Simulation summary

AlRu2O6 in P321
functional: r2SCAN+DMFT at 600 K, paramagnetic
largest instantaneous local moment along one axis by DMFT: 1.95 μB
paramagnet's largest lasting local moment along one axis by DMFT: 1.13 μB
paramagnet's gap by DMFT: 0.0 eV

Ca4RuO6 in R-3c
functional: PBEsol+DMFT at 600 K, paramagnetic
largest instantaneous local moment along one axis by DMFT: 2.04 μB
paramagnet's largest lasting local moment along one axis by DMFT: 1.67 μB
paramagnet's gap by DMFT: 0.5 eV

Li4Ti7O16 in Pnnm
functional: r2SCAN+DMFT at 600 K, paramagnetic
largest instantaneous local moment along one axis by DMFT: 1.15 μB
paramagnet's largest lasting local moment along one axis by DMFT: 0.03 μB